crystal; symmetry; theory; result
Cu5Al; P-62m; r2SCAN; "elastic constant (C11) 238 GPa; elastic constant (C12) 141 GPa; elastic constant (C13) 88.9 GPa; elastic constant (C33) 284 GPa; elastic constant (C44) 48.4 GPa"
Sm-Ni-Ga compound Sm3Ni6Ga2; Im-3m; r2SCAN; "elastic constant (C11) 150 GPa; elastic constant (C12) 79.4 GPa; elastic constant (C44) 62.0 GPa"
Mg-Pt-Sn compound MgPt9Sn2; P4/mmm; r2SCAN; "elastic constant (C11) 303 GPa; elastic constant (C12) 174 GPa; elastic constant (C13) 176 GPa; elastic constant (C33) 298 GPa; elastic constant (C44) 83.3 GPa; elastic constant (C66) 89.3 GPa"
Nb-V-Fe compound Nb2V3Fe; P6_3/mmc; r2SCAN; "elastic constant (C11) 296 GPa; elastic constant (C12) 124 GPa; elastic constant (C13) 148 GPa; elastic constant (C33) 267 GPa; elastic constant (C44) 78.5 GPa"